Computed values

hexagonal SnIrMg₂ (space group P6₃/mmc, No. 194) by r2SCAN meta-GGA -> volume per atom 19.2 Å³ per atom
monoclinic NbMg₂N₃ (space group C2/c, No. 15) by r2SCAN meta-GGA -> volume per atom 10.4 Å³ per atom